Computed values

| Compound | Space group | Case | Theory | Remark | Result |
|---|---|---|---|---|---|
| Bi2CoO6 | P42/mnm | - | r²SCAN+U | - | net magnetic moment μ 0.00 μB per atom |
| CaGaAl | P-6m2 | - | r2SCAN | - | ρλ along the worst axis 22.1 ×10⁻¹⁶ Ω m² |
| Fm-3m Pd(111) on R-3m GaGeTe(0001) | - | - | r²SCAN+rVV10 with HSE06 band edges | this method failed a lab check: a barrier's change between two metals on one substrate | n-type Schottky barrier height 0.60 eV; p-type Schottky barrier height 0.20 eV |
| In2PbI6 | R3 | - | r²SCAN+rVV10 | doubtful: it includes the strain energy of another functional's geometry | heat of formation -0.85 eV per atom |
| TbZn3As3 | P63/mmc | - | HSE06 | 4f levels left out | theoretical E_g^dir 1.35 eV |
| Ti2Pd3 | Cmcm | at 300 K | r2SCAN | metallic, and in good metals electrons carry most of the heat; the lattice part leaves out scattering by electrons, so may be too high | κ_e (Wiedemann–Franz, 300 K) 15 W/m-K; lattice thermal conductivity along the a axis 2.3 W/m-K; lattice thermal conductivity along the b axis 2.4 W/m-K; κ_L along c 2.9 W/m-K |
| SnSi4C2Ge3 | Imm2 | - | LDA | - | average DOS within approximately ±0.2 eV of the Fermi level 0.136 states/eV per atom |
| CaZn3 | Pnma | - | r2SCAN | - | bare Drude plasma energy 4.63 eV; unscreened plasma energy (minimum over polarisation directions) 4.26 eV; ħω of the lowest plasmon 11.42 eV; plasmonic FOM (−Re ε/Im ε) at 633 nm 0.49; solar absorptance of an opaque sample 31 %; fraction of daylight transmitted by a 10-nm-thick film 25 % |